Calculated properties

Calculations on Y4ZnTe3 (Cmmm, #65) with r²SCAN+rVV10 yield an unscreened Drude ħω_p of 2.48 eV, a minimum Drude plasma frequency over polarization directions of 2.23 eV, a lowest plasmon energy ħω_pl of 15.38 eV, a total solar absorptance of an opaque surface of 57 %, a daylight transmission at 10 nm thickness of 55 % and a hyperbolic spectral bandwidth Δ(ħω) of 0.00 eV.